{"compound": "SrHOBr", "space_group": "P63mc", "method": "PET-OMAD-S (machine-learned potential)", "lowest zone-centre optic mode frequency (negative when imaginary) [cm-1]": 32.62}
{"compound": "ordered MoSSe₀.₅Te₀.₅", "space_group": "Cm, No. 8", "method": "rVV10", "lowest zone-centre optic mode frequency (negative when imaginary) [cm-1]": 102.8}
{"compound": "SrNiP", "space_group": "P-6m2", "method": "DFT (PBEsol)", "lowest zone-centre optic mode frequency (negative when imaginary) [cm-1]": 129.7}
{"compound": "TlCdFBr2", "space_group": "P21/m", "method": "rVV10", "lowest zone-centre optic mode frequency (negative when imaginary) [cm-1]": 34.48}
{"compound": "paraguanajuatite (bismuth triselenide)", "method": "HSE06+D3(BJ)", "lowest zone-centre optic mode frequency (negative when imaginary) [cm-1]": 44.30}
{"compound": "LaAgTe", "space_group": "P4/nmm, No. 129", "method": "HISS", "lowest zone-centre optic mode frequency (negative when imaginary) [cm-1]": 40.42}
{"compound": "Sr₂TaNbO₇", "space_group": "Cm, No. 8", "system": "ε_biax = -4.5% in the (001) plane", "method": "DFT (PBEsol)", "lowest zone-centre optic mode frequency (negative when imaginary) [cm-1]": 48.85, "direction-averaged optical dielectric constant": 3.454, "static refractive index n(0) averaged over directions": 1.858}
{"compound": "gallium orthoniobate", "space_group": "C2/m, No. 12", "method": "DFT (PBEsol)", "lowest zone-centre optic mode frequency (negative when imaginary) [cm-1]": 106.7, "direction-averaged optical dielectric constant": 4.574, "static refractive index n(0) averaged over directions": 2.139}